DFT-r2SCAN gives Cs2Hg3CdF12 (space group R-3m, No. 166) a DOS at the Fermi level (SOC included) of 0.25 per eV per atom.
DFT-r2SCAN predicts that WRh8 (space group I4/mmm, No. 139) has a DOS at the Fermi level (SOC included) of 0.96 per eV per atom and an E_coh (SOC) of 5.66 eV per atom.
DFT-r2SCAN predicts that Au3AlBi (space group P-1, No. 2) has a DOS at the Fermi level (SOC included) of 0.29 per eV per atom.
DFT-r2SCAN predicts that Ba2Pt (space group P42/mnm, No. 136) has a DOS at the Fermi level (SOC included) of 0.35 per eV per atom.
DFT-r2SCAN gives PaPu4O10 (space group I4/m, No. 87) a DOS at the Fermi level (SOC included) of 0.48 per eV per atom.
DFT-r2SCAN gives Ba8SrAu5 (space group C2/m) a DOS at the Fermi level (SOC included) of 0.71 per eV per atom.
DFT-r2SCAN gives TaMn12 (space group Fmm2, No. 42) a DOS at the Fermi level (SOC included) of 0.63 per eV per atom and an E_coh (SOC) of 3.44 eV per atom.
r²SCAN+rVV10 predicts that NiPd2Te6 (space group P-31m, No. 162) has a DOS at the Fermi level (SOC included) of 0.45 per eV per atom.
DFT-r2SCAN predicts that Hf3Ti2Ga3 (space group P63/mcm, No. 193) has a DOS at the Fermi level (SOC included) of 0.56 per eV per atom.
DFT-r2SCAN gives Mo2Pt9Zn (space group P4/mmm, No. 123) a DOS at the Fermi level (SOC included) of 0.70 per eV per atom.
DFT-r2SCAN predicts that Sr3Au8Bi (space group R3m, No. 160) has a DOS at the Fermi level (SOC included) of 0.38 per eV per atom.
DFT-r2SCAN predicts that Mg14SiBi (space group Amm2, No. 38) has a DOS at the Fermi level (SOC included) of 0.35 per eV per atom.
DFT-r2SCAN predicts that Sc7Te (space group Cmcm, No. 63) has a DOS at the Fermi level (SOC included) of 0.97 per eV per atom.
DFT-r2SCAN gives Ni5Pt2Ga2 (space group C2/m, No. 12) a DOS at the Fermi level (SOC included) of 0.87 per eV per atom.
DFT-r2SCAN predicts that Ca6IrPt (space group P-31c) has a DOS at the Fermi level (SOC included) of 0.50 per eV per atom and an E_coh (SOC) of 3.41 eV per atom.
r²SCAN+rVV10 gives BaSn2Bi2 (space group I4/mmm, No. 139) a DOS at the Fermi level (SOC included) of 0.44 per eV per atom.